First-principles data

According to r2SCAN+rVV10, monoclinic BaSrVS₄ (space group No. 11) has an elastic constant C46 of -4.0 GPa. According to r2SCAN+U, monoclinic Ca₄MgNi₃Si₈O₂₄ (space group No. 5) has an elastic constant C46 of 2.1 GPa. At the r2SCAN+rVV10 level, monoclinic SbSe₂ (space group No. 12) shows an elastic constant C11 of 85.0 GPa, an elastic constant C12 of 29.8 GPa, an elastic constant C13 of 19.7 GPa, an elastic constant C22 of 74.0 GPa, an elastic constant C23 of 13.0 GPa and an elastic constant C33 of 26.4 GPa. At the r²SCAN level, triclinic NiPt (space group No. 1) shows an elastic constant C11 of 356 GPa, an elastic constant C12 of 168 GPa, an elastic constant C13 of 153 GPa, an elastic constant C22 of 310 GPa, an elastic constant C23 of 159 GPa and an elastic constant C33 of 354 GPa. At the r²SCAN level, monoclinic SrZrSi₂O₇ (space group No. 5) shows an elastic constant C46 of 24.0 GPa. According to r²SCAN, monoclinic Ca₃Ga₂N₄ (space group No. 15) has an elastic constant C11 of 207 GPa, an elastic constant C12 of 75.7 GPa, an elastic constant C13 of 79.9 GPa, an elastic constant C22 of 223 GPa, an elastic constant C23 of 69.5 GPa and an elastic constant C33 of 182 GPa. According to r²SCAN, tetragonal Sr₂Cu₂TeSF₂ (space group No. 99) has an elastic constant C11 of 129 GPa, an elastic constant C12 of 26.8 GPa, an elastic constant C13 of 47.9 GPa, an elastic constant C33 of 84.9 GPa, an elastic constant C44 of 23.9 GPa and an elastic constant C66 of 20.1 GPa. At the r²SCAN level, monoclinic Ni₂B (space group No. 12) shows an elastic constant C44 of 155 GPa, an elastic constant C55 of 132 GPa, an elastic constant C66 of 127 GPa, an elastic constant C15 of -0.2 GPa, an elastic constant C25 of -9.6 GPa and an elastic constant C35 of 32.1 GPa. At the r²SCAN level, rhombohedral Sr₄RuO₆ (space group No. 167) shows an elastic constant C11 of 167 GPa, an elastic constant C12 of 70.8 GPa, an elastic constant C13 of 63.1 GPa, an elastic constant C33 of 235 GPa, an elastic constant C44 of 55.9 GPa and an elastic constant C14 of 3.7 GPa. According to r2SCAN+rVV10, orthorhombic CsAlBr₄ (space group No. 62) (remark: elastically unstable) has an elastic constant C11 of 17.6 GPa, an elastic constant C12 of 10.0 GPa, an elastic constant C13 of 9.3 GPa, an elastic constant C22 of 22.5 GPa, an elastic constant C23 of 7.1 GPa and an elastic constant C33 of 18.8 GPa. According to r²SCAN, orthorhombic Sr₂Pa(SH)S₄ (space group No. 36) has an elastic constant C44 of 20.6 GPa, an elastic constant C55 of 24.3 GPa and an elastic constant C66 of 20.3 GPa. At the r2SCAN+rVV10 level, monoclinic K₂ReI₆ (space group No. 14) shows an elastic constant C44 of 9.5 GPa, an elastic constant C55 of 8.5 GPa, an elastic constant C66 of 4.5 GPa, an elastic constant C15 of 1.2 GPa, an elastic constant C25 of 0.6 GPa and an elastic constant C35 of -1.4 GPa.